Simulation summary

Calculations on tetragonal CoCuHf4 (P4/mmm) with r²SCAN yield an ε″ (interband, 0.5 eV) of 58, an ε″ (interband, 0.75 eV) of 45, an ε″ (interband, 1 eV) of 35, an ε″ (interband, 1.25 eV) of 30, an ε″ (interband, 1.5 eV) of 27 and an ε″ (interband, 2 eV) of 22.
Calculations on tetragonal OPaTe (P4/nmm) with r2SCAN+rVV10 yield an ε″ (interband, 0.5 eV) of 26, an ε″ (interband, 0.75 eV) of 11, an ε″ (interband, 1 eV) of 5.2, an ε″ (interband, 1.25 eV) of 4.6, an ε″ (interband, 1.5 eV) of 5.7 and an ε″ (interband, 2 eV) of 6.4.
With r²SCAN, we obtain for Ni7Si3 (C2/m) an ε″ (interband, 0.5 eV) of 48, an ε″ (interband, 0.75 eV) of 50, an ε″ (interband, 1 eV) of 42, an ε″ (interband, 1.25 eV) of 31, an ε″ (interband, 1.5 eV) of 28 and an ε″ (interband, 2 eV) of 19.
Calculations on rhombohedral Al15Tb4Zr (R-3m) with r²SCAN yield an ε″ (interband, 3 eV) of 22 and an ε″ (interband, 5 eV) of 9.0.
With r²SCAN, we obtain for orthorhombic MgPd6Pt5 (Cmmm) an ε″ (interband, 3 eV) of 11 and an ε″ (interband, 5 eV) of 4.6.
Calculations on hexagonal Mg2RhSi3 (P63/mmc) with r²SCAN yield an ε″ (interband, 3 eV) of 23 and an ε″ (interband, 5 eV) of 11.
With r²SCAN, we obtain for α-Al2BaGe2 an ε″ (interband, 0.5 eV) of 3.5, an ε″ (interband, 0.75 eV) of 2.7, an ε″ (interband, 1 eV) of 3.5, an ε″ (interband, 1.25 eV) of 5.1, an ε″ (interband, 1.5 eV) of 7.4 and an ε″ (interband, 2 eV) of 18.
With r²SCAN, we obtain for tetragonal Au4CaZn9 (I4/mcm) an ε″ (interband, 3 eV) of 11 and an ε″ (interband, 5 eV) of 4.4.
With r²SCAN, we obtain for rhombohedral AuCoSe2 (R-3m) an ε″ (interband, 3 eV) of 8.6 and an ε″ (interband, 5 eV) of 7.7.
Calculations on trigonal Al6Cu10Ga (P-31m) with r²SCAN yield an ε″ (interband, 3 eV) of 15 and an ε″ (interband, 5 eV) of 6.2.
With r²SCAN, we obtain for tetragonal Ga4Sn (I4/mmm) an ε″ (interband, 0.5 eV) of 123, an ε″ (interband, 0.75 eV) of 132, an ε″ (interband, 1 eV) of 82, an ε″ (interband, 1.25 eV) of 75, an ε″ (interband, 1.5 eV) of 68 and an ε″ (interband, 2 eV) of 32.
With r²SCAN, we obtain for Y6MgAg5 (Immm) an ε″ (interband, 3 eV) of 7.0 and an ε″ (interband, 5 eV) of 5.2.